Calculated properties

Calculations on a chlorine atom occupying a sulfur lattice site in HgBeS2 (Pna2_1, No. 33) (4a site at (0.11, 0.16, 0.6)) with HSE06 (remark: further charges may be stable) yield a transition level above valence band (+1/-1) of 2.47 eV and a transition level below conduction band (+1/-1) of 0.11 eV.
With HSE06, we obtain for a selenium atom occupying a phosphorus lattice site in Ba3Sn2P4 (P2_1/c, No. 14) (Wyck. 4e, frac. coords [0.07, 0.68, 0.2]) a transition level above valence band (+1/0) of 1.33 eV, a transition level below conduction band (+1/0) of 0.02 eV, a transition level above valence band (0/-1) of 1.34 eV and a transition level below conduction band (0/-1) of 0.00 eV.
Calculations on a hydrogen interstitial defect in BiInSe3 (R3m, No. 160) with r2SCAN+rVV10 with HSE06 band edges yield a transition level above valence band (+1/0) of 1.22 eV and a transition level below conduction band (+1/0) of 0.00 eV.
With HSE06, we obtain for the silver vacancy in Ag2CdO4 (I4_1/a, No. 88) a transition level above valence band (+3/+2) of 0.21 eV, a transition level below conduction band (+3/+2) of 1.94 eV, a transition level above valence band (0/-1) of 2.04 eV and a transition level below conduction band (0/-1) of 0.11 eV.
Calculations on a fluorine antisite on the sulfur site in SrSbS2F (P-1, No. 2) (Wyckoff 2i, at 0.22 0.96 0.19 in direct coordinates) with DD-RSH-CAM yield a transition level above valence band (+1/-1) of 2.17 eV and a transition level below conduction band (+1/-1) of 0.28 eV.
With HSE06, we obtain for a carbon atom occupying a nitrogen lattice site in Ba3ZnON2 (P4/mmm, No. 123) a transition level above valence band (+1/0) of 0.47 eV, a transition level below conduction band (+1/0) of 0.82 eV, a transition level above valence band (0/-1) of 0.82 eV and a transition level below conduction band (0/-1) of 0.47 eV.
With r2SCAN+rVV10 with HSE06 band edges, we obtain for a sulfur antisite on the bismuth site in tetradymite Bi2Te2S (remark: further charges may be stable) a transition level above valence band (0/-1) of 0.41 eV and a transition level below conduction band (0/-1) of 0.38 eV.
Calculations on a complex of a chlorine atom occupying an oxygen lattice site and a calcium atom occupying an aluminum lattice site in α-alumina (R-3c, No. 167) with PBE0 yield a transition level above valence band (+2/+1) of 0.69 eV and a transition level above valence band (+1/0) of 1.22 eV.